First-principles data

With r²SCAN+rVV10 with HSE06 band edges, we obtain for a film of P6_3/mmc WSe2(0001) on Fd-3m ZnGa2O4(111) an Ev(WSe2) - Ev(ZnGa2O4) of 0.32 eV and an Ec(WSe2) - Ec(ZnGa2O4) of -2.68 eV.
With r2SCAN, we obtain for Zr-Ni-Nb metallic glass (14 at.% Ni and 11 at.% Nb, balance Zr) (remark: a learned potential made the glass) a ρ of 6.916 g/cm3, an average coordination number of 12.384, a mean nearest-neighbour bond distance of 3.096 Å and a formation energy per atom of 0.012 eV atom⁻¹.
Calculations on FeCaF4 (space group C2/c) with r²SCAN+U yield an occupation n_3d per Fe atom of 6.1, an occupied Fe 3d band center relative to the valence band maximum of -3.38 eV, an occupation n_2p per F atom of 5.8 and an occupied F 2p band center relative to the valence band maximum of -5.03 eV.
With r2SCAN, we obtain for HfVSn (space group P4/nmm) an ωp of 2.95 eV, a root-mean-square Fermi velocity of 3.70 ×10⁵ m/s, a ρλ of 22.1 ×10⁻¹⁶ Ω m², a minimum plasma frequency of 1.89 eV, a Drude plasma energy (maximum over directions) of 3.36 eV and an electrical resistivity times electron mean free path (ρ·λ) for transport along the best axis of 17.2 ×10⁻¹⁶ Ω m².
Calculations on the Sn(Te)^0 defect (site 4 of 5) in SnZr4Se5Te5 (space group P3m1) (45-atom cell, from the pure elements) with r²SCAN+D3(BJ) yield a defect formation enthalpy ΔHf of 2.9 eV.
Calculations on IrCdNaH6 (space group F-43m) with HSE06 yield a lowest zone-center optical phonon frequency (negative if imaginary) of 65.66 1/cm.
With r²SCAN+U+rVV10, we obtain for Ti8O13 (space group P-1) a net magnetic moment μ of 0.3 μB per atom.
With HSE06, we obtain for NdLiO2 (space group P2_1/c) (remark: 4f levels left out) a theoretical energy band gap of 5.0 eV.
With r2SCAN, we obtain for CsIF4 (space group I4/mcm) an electron effective mass m* of 1.10 m_0.
Calculations on U3CuCs2O12 (space group R-3m) with r2SCAN yield a formation enthalpy of -2.6 eV atom⁻¹.
With CCSD(T) embedded in RPA+, we obtain for Li diffusion via vacancies in rock-salt lithium chloride (q=-1) an activation energy for one nearest-neighbor hop (3.61 Å) of 0.43 eV.
With r2SCAN, we obtain for Pt4NbZr (space group C2/m) an optical absorption per unit volume of a small spherical particle in water between 400 and 700 nm of 6.4 μm²/μm³ and an optical absorption per unit volume of a small spherical particle in water between 700 and 1350 nm of 4.8 μm²/μm³.
With r2SCAN, we obtain for Y4CNS2 (space group P-3m1) a theoretical energy band gap of 0.0 eV.
With r2SCAN, we obtain for GdZn2 (space group Imma) an elastic stiffness C44 of 26.6 GPa, an elastic stiffness C55 of 43.9 GPa and an elastic stiffness C66 of 32.9 GPa.
Calculations on sulvanite copper niobium selenide (space group P-43m) with r²SCAN + SOC yield an intrinsic conductivity per unit relaxation time (σ/τ) at T = 900 K of 0.0011 ×10¹⁸ per Ω m s.
Calculations on ScNi7 (space group Fm-3m) with r2SCAN yield an elastic stiffness C11 of 243 GPa, an elastic stiffness C12 of 149 GPa and an elastic stiffness C44 of 113 GPa.
With HSE06, we obtain for PtRuO4 (space group Cmmm) (remark: doubtful: the run may have ended in a false, metastable or unconverged electronic or spin state) a lowest zone-center optical phonon frequency (negative if imaginary) of -1302 1/cm.
Calculations on Sr8HfIr4Ta3O24 (space group P-1) with r2SCAN yield a mass density of 8.42 g/cm3, an energy relative to competing phases of 12 meV atom⁻¹, an E_coh of 6.22 eV atom⁻¹ and a DOS at EF of 0.19 per eV per atom.
Calculations on In4AsP3 (space group Amm2) with HSE06 yield a theoretical minimum direct energy gap of 1.04 eV.
With r²SCAN with HSE06 band edges, we obtain for the O(i) defect in barium germanate (space group P2_12_12_1) a transition level ε(2−/1−) measured from the VBM of 3.26 eV and a transition level ε(2−/1−) measured down from the CBM of 2.23 eV.
With vdW-DF3-opt2, we obtain for hcp Ru (space group P63/mmc) a unit-cell parameter a of 2.707 Å and a c-axis length of 4.270 Å. As measured, it has a = 2.71, c = 4.28 Å (hexagonal).
With r2SCAN, we obtain for In4LiY5 (space group P4/mmm) (at 3 GPa) a unit-cell parameter a of 3.570 Å, a c-axis length of 19.58 Å, a mass density of 6.062 g/cm3, an average nearest-neighbour interatomic distance of 3.179 Å, a minimum first-shell coordination distance d_min of In of 3.166 Å and a longest In–neighbour distance in the first coordination sphere of 4.033 Å.
Calculations on a (011)-oriented NbPS surface (space group Immm) (S-terminated, with P beneath) with r2SCAN yield a surface energy σ of 0.4 J/m^2.
With HISS, we obtain for Cu2TiSi (space group F-43m) a theoretical energy band gap of 0.0 eV.